{"compound": "tetragonal S2Si", "space_group": "I-42d, #122", "system": "(112) slab, terminated by a half layer of S, with S and Si beneath, from the bulk band edges", "method": "r²SCAN", "E_vac − E_VBM [eV]": 7.05}